{"compound": "BaZrN2 (001) [P4/nmm]/BaHfN2 (001) [P4/nmm]", "method": "r2SCAN+rVV10", "work of separation [J/m²]": 1.46, "shortest distance across [Å]": 2.75, "interface dipole [eV]": 0.0168}
{"compound": "MgPtF6", "space_group": "C2/m, No. 12", "method": "r2SCAN+rVV10", "electron mass within layers [m_e]": 2.7, "electron density of states mass [m_e]": 5.6, "effective density of conduction states at 300 K [per cm³]": 3.3e+20, "distance to the next conduction band [eV]": 0.09, "hole mass [m_e]": 4.7, "hole mass within layers [m_e]": 3.2}
{"compound": "Mn3Sb8", "space_group": "C2/c, No. 15", "method": "r2SCAN", "volume [Å³ per atom]": 26.4}
{"compound": "SrMnIrO6", "space_group": "P312, No. 149", "method": "r2SCAN", "Curie Weiss temperature [K]": -607, "slowest magnon speed [km/s]": 9.8}
{"compound": "La2PdGa10", "space_group": "I4/mmm, No. 139", "method": "r2SCAN", "field gradient Vzz (La) [×10²¹ V/m²]": 3.03, "field gradient's asymmetry (La)": 0.00, "quadrupole coupling size (La) [MHz]": 15.1, "highest NQR line (La) [MHz]": 3.24, "field gradient Vzz (Pd) [×10²¹ V/m²]": 0.63, "field gradient's asymmetry (Pd)": 0.00}
{"compound": "Nb3Se2", "space_group": "I4/mmm, No. 139", "method": "rev-vdW-DF2", "elongation of the equilibrium shape": 1, "flatness of the equilibrium shape": 5.31, "share of the equilibrium shape on its main form of face [%]": 72, "mean surface energy of the equilibrium shape [J/m²]": 0.53, "formation energy of a 5 nm particle [eV per atom]": -0.493, "sphericity of the equilibrium shape": 0.61}
{"compound": "BaCuAl", "space_group": "P2_13, No. 198", "method": "r2SCAN", "electrons per atom (filled shells, Ba 5p)": 6.0, "band centre from the Fermi level (filled shells, Ba 5p) [eV]": -13.88, "electrons per atom (filled shells, Cu 3d)": 9.8, "band centre from the Fermi level (filled shells, Cu 3d) [eV]": -3.21, "electrons per atom (filled shells, Al 3p)": 2.9, "band centre from the Fermi level (filled shells, Al 3p) [eV]": -1.67}
{"compound": "Ba6ZrS8 (210)", "space_group": "Fm-3m, No. 225", "system": "S-terminated, with 2 Ba (out of Ba4S2) and S beneath, from the bulk band edges", "method": "r2SCAN+rVV10", "surface electron affinity [eV]": 1.87}
{"compound": "CaLa2RuO6", "space_group": "P2_1/c, No. 14", "method": "r2SCAN", "quadrupole coupling size (La) [MHz]": 62.8, "highest NQR line (La) [MHz]": 13.4, "field gradient Vzz (Ru) [×10²¹ V/m²]": 16.6, "field gradient's asymmetry (Ru)": 0.93, "quadrupole coupling size (Ru) [MHz]": 184, "highest NQR line (Ru) [MHz]": 49.2}
{"compound": "Rb2CeAg2Te4", "space_group": "C2/m, No. 12", "method": "r2SCAN+rVV10", "formation energy [eV per atom]": -1.03}
{"compound": "Cs2TeO2F4", "space_group": "I4/mmm, No. 139", "method": "HSE06+BSE", "binding energy of the lowest direct exciton [eV]": 3.095, "energy of the lowest bright exciton [eV]": 2.826}
{"compound": "Bi4Nb2O11 (101)", "space_group": "P-1, No. 2", "system": "terminated by 2 O (out of BiO2), with Bi (out of BiO2) and Bi beneath, from the bulk band edges", "method": "HSE06", "surface ionization energy [eV]": 6.18}
{"compound": "P63/mmc MoS2(0001) on P-3m1 CaMg2Bi2(0001)", "method": "r2SCAN+rVV10", "work of separation [J/m²]": 0.47, "shortest distance across [Å]": 2.70}
{"compound": "Li2MgSi", "space_group": "P-43m, No. 215", "system": "native magnesium interstitial", "method": "r2SCAN with HSE06 band edges", "remark": "further charges may be stable", "transition level above valence band (+2/+1) [eV]": 0.42, "transition level below conduction band (+2/+1) [eV]": 0.07, "transition level above valence band (+1/0) [eV]": 0.48, "transition level below conduction band (+1/0) [eV]": 0.02}
{"compound": "Na2Cu2ZrS4", "space_group": "C2/m, No. 12", "method": "r2SCAN", "rms displacement at 298 K (Na, a) [Å]": 0.168, "rms displacement at 298 K (Na, b) [Å]": 0.150, "rms displacement at 298 K (Na, c) [Å]": 0.166, "rms displacement at 298 K (Cu, a) [Å]": 0.111, "rms displacement at 298 K (Cu, b) [Å]": 0.119, "rms displacement at 298 K (Cu, c) [Å]": 0.132}
{"compound": "Ba3Ga(BO3)3", "space_group": "R-3", "system": "at 300 K", "method": "r2SCAN", "cubic forces at classical thermal displacements percent of harmonic": 14, "four phonon percent of heat carrying phonons scattering": 4, "tunnelling percent of conductivity": 11}
{"compound": "Bi4Te5Se", "space_group": "C2/m", "method": "HSE06 + spin-orbit coupling", "undoped conductivity over relaxation time (best conducting, 300 K) [×10¹⁸ per Ω m s]": 45, "undoped conductivity over relaxation time (best conducting, 600 K) [×10¹⁸ per Ω m s]": 49, "undoped conductivity over relaxation time (best conducting, 900 K) [×10¹⁸ per Ω m s]": 55, "undoped conductivity over relaxation time (second, 300 K) [×10¹⁸ per Ω m s]": 24, "undoped conductivity over relaxation time (second, 600 K) [×10¹⁸ per Ω m s]": 31, "undoped conductivity over relaxation time (second, 900 K) [×10¹⁸ per Ω m s]": 39}
{"compound": "AgNbTeO6", "space_group": "P-31c, No. 163", "system": "conduction electrons", "method": "HSE06 + spin-orbit coupling", "highest power factor over relaxation time (300 K) [×10¹⁰ W/(m K² s)]": 8.3, "highest power factor over relaxation time (600 K) [×10¹⁰ W/(m K² s)]": 19, "highest power factor over relaxation time (900 K) [×10¹⁰ W/(m K² s)]": 28}
{"compound": "NdSeF", "space_group": "P4/nmm", "method": "r2SCAN", "electron Frohlich coupling": 1.34, "electron polaron binding [meV]": 47, "electron polaron mass [m_e]": 0.50, "hole Frohlich coupling": 1.69, "hole polaron binding [meV]": 60, "hole polaron mass [m_e]": 0.83}
{"compound": "TiV2Fe3", "space_group": "P4/mmm, No. 123", "method": "r2SCAN + spin-orbit coupling", "orbital moments (spins along c, V) [μB]": -0.024, "orbital moments (spins along a, V) [μB]": -0.025}
{"compound": "CdZnCo2F8", "space_group": "Cmmm", "method": "r2SCAN+U shifted to the HSE06 gap", "refractive index at long wavelengths": 1.54, "electronic permittivity": 2.38, "refractive index at 589 nm": 1.55, "birefringence at long wavelengths": 0.026, "birefringence at 589 nm": 0.027, "Abbe number": 63}
{"compound": "Ti3Rh4Ga", "space_group": "Pmma, No. 51", "method": "r2SCAN", "reflectance (450 nm) [%]": 51, "reflectance (550 nm) [%]": 47, "reflectance (633 nm) [%]": 46, "reflectance (650 nm) [%]": 46}
{"compound": "Pb2Hg2SSe3", "space_group": "P3m1, No. 156", "method": "r2SCAN", "formation energy [eV per atom]": -0.31}
{"compound": "thiospinel CoRh2S4", "space_group": "Fd-3m", "method": "r2SCAN", "mean linear thermal expansion at 300 K [ppm/K]": 5.7, "mean linear thermal expansion from 300 to 1000 K [ppm/K]": 6.4, "fully quasi harmonic thermal expansion at 300 K [ppm/K]": 5.8, "mean Gruneisen parameter at 300 K": 0.84, "thermal pressure at 300 K [MPa/K]": 1.8, "zero point swelling [% of volume]": 0.42}
{"compound": "SrMgVF6", "space_group": "P-31c, No. 163", "method": "r2SCAN + spin-orbit coupling", "magnetic anisotropy constant [MJ/m³]": 0.028, "magnetic anisotropy energy [meV per magnetic atom]": 0.023, "spin magnetisation [T]": 0.27}
{"compound": "NiTa2O6", "space_group": "Pbcn, No. 60", "method": "HSE06", "calculated band gap [eV]": 4.67}
{"compound": "NaMnCl3", "space_group": "R-3", "method": "HSE06", "electronic permittivity": 2.79, "refractive index": 1.67, "birefringence": 0.038, "reflectance below the gap": 0.063, "electronic polarisability [Å³ per formula unit]": 10.5}
{"compound": "Y3Au4Ge2", "space_group": "C2/m", "method": "r2SCAN", "states at the Fermi level [per eV per atom]": 0.27}
{"compound": "Ru", "system": "-3% uniaxial strain along [11-20]", "method": "r2SCAN", "density of states within about 0.2 eV of the Fermi level [states/eV per atom]": 0.768, "mean Fermi velocity [10⁵ m/s]": 6.847, "uniaxial stress, positive in tension [GPa]": -18.41}
{"compound": "Hf2Ni2Cu3", "space_group": "C2/m, No. 12", "method": "r2SCAN", "quadrupole coupling size (Ni) [MHz]": 16.2, "highest NQR line (Ni) [MHz]": 8.15}
{"compound": "CaCdPb", "space_group": "P-62m", "method": "r2SCAN + spin-orbit coupling", "remark": "The undoped crystal's own electrons and holes change the coefficient by 10 μV/K or more up to 10²⁰ per cm³ at 300 K, up to 10²¹ at 600 K and up to 10²¹ at 900 K, and the second set's often at heavier doping and lower temperature too. Those values, of which some even have their sign reversed, hang on the overlap, and on giving electrons and holes the same relaxation time. r2SCAN can close a real gap. HSE06 gives these bands no gap", "undoped conductivity over relaxation time (300 K) [×10¹⁸ per Ω m s]": 99, "undoped conductivity over relaxation time (600 K) [×10¹⁸ per Ω m s]": 98, "undoped conductivity over relaxation time (900 K) [×10¹⁸ per Ω m s]": 98}
{"compound": "SrMg8Ag4", "space_group": "I4/mmm, No. 139", "method": "r2SCAN", "shear modulus [GPa]": 19.8, "Young's modulus [GPa]": 52.6, "Poisson ratio": 0.33, "density [g/cm³]": 4.23, "hydrostatic bulk modulus [GPa]": 50.4, "universal anisotropy index": 1.5}